Within HSE06 + SOC, holes in wurtzite ZnSe (P63mc) is found to have a Seebeck coefficient at 900 K and a carrier concentration of 1e+18 cm⁻³ of 653 uV/K, a Seebeck coefficient at 900 K and a carrier concentration of 1e+19 cm⁻³ of 456 uV/K, a Seebeck coefficient at 900 K and a carrier concentration of 1e+20 cm⁻³ of 264 uV/K and a Seebeck coefficient at 900 K and a carrier concentration of 1e+21 cm⁻³ of 113 uV/K.
Within HSE06 hybrid DFT, BaIn2Te4 (Cccm) is found to have a min[E_CB2(k) − E_CB1(k)] for k near the CBM (HSE06, up to 5 eV) of 0.85 eV.
Within SCAN+rVV10, SrRuO3 (P2_1/m, No. 11) is found to have a heat of formation of -2.06 eV atom⁻¹.
CsPbCl3 (Pm-3m, No. 221) (using the CsYbCl3 cell parameters) was studied in PBEsol+SOC, where its calculated Eg (direct) equals 0.217 eV.
Interstitial Li in ZrP2O7 (Pnnm) was studied in r2SCAN with HSE06 band edges (remark: further charges may be stable; The perfect crystal gains by a distortion that a defect or a carrier set off in another calculation, so it is probably unstable at 0 K, and these numbers are for the undistorted form), where its E_ZPL (hole capture, initial charge 0) equals 4.63 eV, its Franck–Condon shift for hole capture at charge 0 equals 1.13 eV, its mean phonon energy of the q → q + 1 hole-capture transition with q = 0 equals 104 meV, its lower limit of the Huang-Rhys parameter for hole capture at q = 0 equals 10.9, its classical hole capture barrier from the configuration coordinate diagram (initial charge 0) equals 2.69 eV and its luminescence peak if a centre of charge 0 captures a hole radiatively equals 3.49 eV.
Within r2SCAN meta-GGA, La5In3 (I4/mcm, No. 140) is found to have a heat of formation of -0.55 eV atom⁻¹.
Cd(0001) on Sc2Si2O7(111) (thortveitite structure) was studied in r2SCAN+rVV10, where its interface spacing equals 2.58 Å.
The hydrogen interstitial (H(i)) in Ag2GeS3 (Cmc2_1, No. 36) was studied in DD-RSH-CAM, where its (1+/1-) transition level above the valence band equals 1.59 eV and its (1+/1-) transition level below the conduction band equals 0.47 eV.
Within r2SCAN meta-GGA, K6Fe2O5 (Cm, No. 8) (uniaxial [001] strain of -0.8%) is found to have an average electron effective mass of 0.93 m_e.
Within r2SCAN meta-GGA, BaCF (C2/m, No. 12) is found to have a hole mass along the a-axis of 6.0 m_e and a mh* along b of 16 m_e.
Within r2SCAN+rVV10, NbN(100) [Fm-3m]/AgYTe2(001) [P-42_1m] is found to have a shortest interatomic distance across the interface of 2.37 Å and a dipole potential step across the interface of -1.23 eV.
MgGa2SiN4 (I-42m, No. 121) was studied in r2SCAN meta-GGA, where its heat of formation equals -0.98 eV atom⁻¹.
Within r2SCAN+U, BaSr3Co4O12 (P1) is found to have a paramagnetic Curie temperature θp of -11 K.
InGe (P-4m2, No. 115) was studied in r2SCAN meta-GGA, where its calculated band-gap energy equals 0.00 eV.
SrPtAl4 (Pmma, No. 51) was studied in r2SCAN meta-GGA, where its mean atomic volume equals 20.0 Å³ per atom.
Within r2SCAN+rVV10, LaCuOS(001) [P4/nmm]/BaSrTi2O6(110) [I4mm] [perovskite (100)] is found to have an interfacial work of separation of 1.67 J/m², a shortest interatomic distance across the interface of 1.92 Å and a dipole potential step across the interface of -0.357 eV.
Within r2SCAN meta-GGA, LaTeF (P-6m2, No. 187) is found to have a dE_g/dP of -23.7 meV/GPa, a calculated volume deformation potential of the band gap aV of 1.73 eV, a calculated slope of the minimum direct gap vs. ln(V/V0) of 1.73 eV and a bulk modulus of 73.0 GPa.
Hf-Zr-O-N glass (cation ratio Hf:Zr = 91:9, N/(N+O) = 0.07) was studied in r2SCAN+rVV10 (remark: a learned potential made the glass; this method failed its lab check; its conductivities tend to be low), where its thermal conductivity at 600 K from Allen-Feldman theory equals 1.02 W/m·K.
Within r2SCAN meta-GGA, CsTlSe (P4/nmm) is found to have a calculated Eg (direct) of 1.350 eV.
An arsenic vacancy (V(As)) in CdGaAsS (R3m, No. 160) (in the growth regime where the defect forms most readily) was studied in r2SCAN with HSE06 band edges (remark: further charges may be stable), where its E_form (EF at midgap) equals 2.50 eV.
Within r2SCAN meta-GGA, CaAu2 (Imma, No. 74) is found to have a heat of formation of -0.76 eV atom⁻¹.
Within r2SCAN meta-GGA, SrCa2GeO (P4/mmm, No. 123) is found to have a density of states at the Fermi energy of 0.005 per eV per atom.
C6H14Bi2I8N2O4S2 (P2_1, No. 4) was studied in r2SCAN+rVV10, where its per-atom electron population of the occupied Bi(6p) states equals 2.3, its centre of gravity of the occupied Bi 6p states with respect to the top of the valence band equals -3.25 eV, its per-atom electron population of the occupied C(2p) states equals 2.4, its centre of gravity of the occupied C 2p states with respect to the top of the valence band equals -6.41 eV, its per-atom electron population of the occupied O(2p) states equals 4.5 and its centre of gravity of the occupied O 2p states with respect to the top of the valence band equals -5.01 eV.
Within r2SCAN meta-GGA, ordered Hf0.75Zr0.25As (P3m1, No. 156) is found to have a ρλ along the worst axis of 42.1 ×10⁻¹⁶ Ω m².